Calculated properties

We ran r2SCAN on Nb2O3 in P4 and found that its unit cell volume is 182.7 Å³, its number of formula units Z is 3 and its volume per atom is 12.18 Å³. When TaNiIr2 in Pmma is calculated with r2SCAN, the volume of the conventional unit cell (Z = 4) is 223.7 Å³ and the volume per atom is 13.98 Å³. We ran r2SCAN on GaCo₂B in P6̄m2, No. 187 and found that its unit cell volume (Z = 1) is 40.68 Å³. When Ruddlesden-Popper MoSr₂O₄ is calculated with PBEsol, the cell volume V (14 atoms) is 192.4 Å³.